Computed values

According to PET-MAD-S 1.6 (machine-learned potential), CuS (P63mc) has an energy relative to the C2/m structure of -66.24 meV/atom.
At the r²SCAN level, CaIrO3-type Ga2O3 (Cmcm) shows an energy relative to the C2/m structure of 274.3 meV/atom.